First-principles data

| Formula | Symmetry | Functional | Result |
|---|---|---|---|
| NaGaGeSe2S2 | C2, No. 5 | PET-OMAD-S (machine-learned potential) | unit cell volume 358.0 Å³; number of atoms in the cell 14; volume per atom 25.57 Å³ |
| Sn3S | Pmm2, No. 25 | rMS-RPBEl | unit cell volume 109.3 Å³; number of formula units Z 1 |
| Pb5Si2C | P3m1, No. 156 | r²SCAN | unit cell volume (Z = 1) 223.6 Å³ |
| Mo2CoNi3Si6 | Pm, No. 6 | GGA-PBEsol | unit cell volume 161.9 Å³; number of atoms in the cell 12; volume per atom 13.49 Å³ |
| Ce3UB3C5 | Pmm2, No. 25 | SevenNet-0 (machine-learned potential) | unit cell volume 152.4 Å³; number of atoms in the cell 12 |
| monoclinic HfO2 | - | CHGNet 0.3.0 (machine-learned potential) | unit cell volume (Z = 4) 140.5 Å³; volume per atom 11.71 Å³ |
| SrRh2B2 | I4/mmm, No. 139 | r²SCAN | unit cell volume 160.2 Å³; number of formula units Z 2; volume per atom 16.02 Å³ |
| Bi4Se4TeS | C2/m, No. 12 | r²SCAN+rVV10 | unit cell volume 592.4 Å³; number of formula units Z 2; volume per atom 29.62 Å³ |
| Zr3Nb2Ge3 | P63/mcm, No. 193 | r²SCAN | unit cell volume 297.6 Å³; number of formula units Z 2 |
| cubic CsPbCl3 | Pm-3m | MS2 | unit cell volume (5 atoms) 181.2 Å³; volume per atom 36.24 Å³ |
| GaAlN2 | P4/mmm, No. 123 | PBEsol+D3 | unit cell volume 35.51 Å³; number of formula units Z 1 |
| La2Rh3Al | R-3m, No. 166 | r²SCAN | unit cell volume (hexagonal axes) 345.1 Å³; number of atoms in the cell 18 |
| NaBa4Sb3O12 | Im-3m | r²SCAN+D4 | unit cell volume (Z = 2) 567.2 Å³ |
| Ta3Cu2C2 | R-3m, No. 166 | r²SCAN | unit cell volume (hexagonal axes, 21 atoms) 270.3 Å³ |
| SrLaPSe | R3m | r²SCAN | unit cell volume (hexagonal axes) 355.0 Å³; number of atoms in the cell 12 |
| Nb2TiTaC4 | P3m1, No. 156 | MACE-MPA-0 (machine-learned potential) | unit cell volume 102.8 Å³; number of atoms in the cell 8 |
| CTe2 | Pnma, No. 62 | BEEF-vdW | unit cell volume (12 atoms) 554.2 Å³ |
| Ga7N5P2 | I-4m2, No. 119 | GGA-PBEsol | unit cell volume 378.5 Å³; number of formula units Z 2 |
| PdAg3 | P-6m2, No. 187 | EAM (force field) | unit cell volume (4 atoms) 65.96 Å³; volume per atom 16.49 Å³ |
| SnSi3 | R3m, No. 160 | GGA-PBEsol | unit cell volume (hexagonal axes) 279.8 Å³; number of formula units Z 3; volume per atom 23.32 Å³ |
| TiPdSi2 | P21/m, No. 11 | LDA | unit cell volume (Z = 2) 115.2 Å³ |
| Ga2Se3 | R-3c, No. 167 | GGA-PBEsol | unit cell volume (hexagonal axes, Z = 6) 638.8 Å³ |
| K2BeGeS4 | C2, No. 5 | r²SCAN | unit cell volume (16 atoms) 404.0 Å³ |
| HfSi5N8 | I-4, No. 82 | PET-OMat-S (machine-learned potential) | unit cell volume 299.0 Å³; number of formula units Z 2; volume per atom 10.68 Å³ |
| Pd2PtIn3 | P-3m1, No. 164 | WC | unit cell volume 105.9 Å³; number of formula units Z 1; volume per atom 17.65 Å³ |
| Mn2V2O7 | C2/m, No. 12 | MACE-MPA-0 (machine-learned potential) | unit cell volume (Z = 2) 297.2 Å³ |
| Sr3CaPt6Cu2 | R3m, No. 160 | r²SCAN | unit cell volume (hexagonal axes) 687.4 Å³; number of atoms in the cell 36; volume per atom 19.09 Å³ |
| Mg2AlGa3Ge2N8 | Cm, No. 8 | GGA-PBEsol | unit cell volume 369.3 Å³; number of atoms in the cell 32; volume per atom 11.54 Å³ |
| RaAuSeF | P4/nmm, No. 129 | GGA-PBEsol | unit cell volume (8 atoms) 180.1 Å³ |
| Na3Li3Bi2 | P3m1, No. 156 | GGA-PBE | unit cell volume 211.5 Å³; number of formula units Z 1 |
| BaCoPd4 | P-6m2, No. 187 | GGA-PBEsol | unit cell volume (Z = 1) 109.0 Å³ |
| NbC6 | R-3m, No. 166 | r²SCAN | unit cell volume (hexagonal axes, 21 atoms) 187.5 Å³; volume per atom 8.930 Å³ |